First-principles data

Compound; Space group; Theory; Remark; Result
triclinic AsIn4O10P; P1, No. 1; MACE-MPA-0 (machine-learned potential); -; "unit-cell volume 216.8 Å³; number of formula units Z 1"
Pb3SnTe4; Pm-3m; r2SCAN+rVV10; -; "conventional cell volume 268.9 Å³; number of formula units Z 1; volume per atom 33.61 Å³"
tetragonal Ba2CaO6Os; I4/m, No. 87; SCAN+rVV10; not the ground state; volume of the conventional unit cell (Z = 2) 290.2 Å³
tetragonal BaSSe2; P-421m, No. 113; DFT-HSE06; -; unit cell volume (Z = 2) 225.0 Å³
Li2ZnGe; P63/mmc; DFT-r2SCAN; -; unit cell volume (8 atoms) 129.4 Å³
rhombohedral calcium stannate; R-3, No. 148; MACE-MPA-0+D3(BJ) (machine-learned potential); -; cell volume (hexagonal axes, Z = 6) 406.7 Å³
tetragonal CuGe2PdSc; I-4m2, No. 119; HISS; -; "unit cell volume (10 atoms) 163.4 Å³; volume per atom 16.34 Å³"
hexagonal HHgNbS2; P-6m2, No. 187; r2SCAN+rVV10; -; unit cell volume (Z = 1) 88.80 Å³
monoclinic arsenic(III) sulfide; C2/m, No. 12; PBE+D4; -; "conventional cell volume 406.9 Å³; number of atoms in the cell 20; volume per atom 20.34 Å³"
tetragonal Bi2CdPb; I-42d, No. 122; PET-OMAD-S (machine-learned potential); -; "unit cell volume 623.4 Å³; number of formula units Z 4"
tetragonal KLaMg2O4; P4/mmm, No. 123; MACE-MPA-0 (machine-learned potential); -; "cell volume V (Z = 1) 122.9 Å³; volume per atom 15.37 Å³"
claudetite (arsenic(III) oxide); -; PBE+D3; -; "cell volume 315.2 Å³; number of atoms in the cell 20; volume per atom 15.76 Å³"